{"compound": "potassium tribromide", "space_group": "R-3m", "method": "DFT (LDA)", "unit cell volume (hexagonal axes, 12 atoms) [Å³]": 509.1, "volume per atom [Å³]": 42.42}
{"compound": "Ca2PbBiO6", "space_group": "R3", "method": "DFT (r2SCAN)", "unit cell volume (hexagonal axes, Z = 3) [Å³]": 440.3}